Computed values

We ran DFT (r2SCAN) on the neutral selenium vacancy (site 3 of 3) in CoCr2SSe3 (space group P1) (supercell size: 28 atoms, reference: pure elements) (remark: doubtful: it includes the strain energy of another functional's geometry) and found that its formation enthalpy is 2.18 eV.

We ran DFT (r2SCAN) on the neutral zirconium vacancy in ZrCrSi2 (space group Pbam) (8i site at (0.17, 0.45, 0.25), Zr-rich conditions) and found that its formation enthalpy is 3.81 eV.

We ran SevenNet-l3i5 (machine-learned potential) on the neutral silicon vacancy (site 2 of 2) in Ti2Mo8Ge3Si3 (space group P1) (supercell size: 32 atoms, reference: pure elements) and found that its formation enthalpy is 2.87 eV.

When the neutral germanium vacancy in LaCu2Ge2 (space group I4/mmm) (germanium chemical potential at its upper limit) is calculated with DFT (r2SCAN), the formation enthalpy is 2.31 eV.

When the neutral lanthanum vacancy in La3VAlS7 (space group P63) (supercell size: 24 atoms, reference: pure elements) is calculated with DFT (r2SCAN) (remark: not the ground state), the formation enthalpy is 7.31 eV.

When the neutral scandium vacancy (14-fold site) in Sc3Pd4Ag (space group R-3m) (supercell size: 32 atoms, reference: pure elements) is calculated with DFT (r2SCAN) (remark: doubtful), the formation enthalpy is 2.64 eV.

We ran r²SCAN+SOC on the neutral aluminum vacancy (site 1 of 3) in La2Au3AgAl4 (space group P-4m2) (supercell size: 30 atoms, reference: pure elements) (remark: doubtful: it includes the strain energy of another functional's geometry) and found that its formation enthalpy is 2.15 eV.

When the neutral strontium vacancy in Sr2Bi2Ti2OF2 (space group I4/mmm) (strontium chemical potential at its upper limit) is calculated with DFT (r2SCAN), the formation enthalpy is 3.39 eV.

We ran rVV10 on the neutral sulfur self-interstitial in W4STe7 (space group Cm) (supercell size: 24 atoms, reference: pure elements) and found that its formation enthalpy is 1.49 eV.

When the neutral zinc vacancy (site 3 of 8) in Zn8SSe7 (space group P3m1) (supercell size: 48 atoms, reference: pure elements) is calculated with DFT-PBEsol, the formation enthalpy is 3.17 eV.

We ran hybrid DFT (HSE06) on the neutral tantalum vacancy in Ti4TaN4 (space group I4/m) (supercell size: 36 atoms, reference: pure elements) (remark: doubtful: it includes the strain energy of another functional's geometry) and found that its formation enthalpy is 1.98 eV.

When the neutral indium vacancy (next to 4 In and 8 Sn) in In3Sn5 (space group Pmmm) (32-atom simulation cell, Sn-rich chemical potentials) is calculated with DFT (r2SCAN) (remark: doubtful: it includes the strain energy of another functional's geometry), the formation enthalpy is 0.49 eV.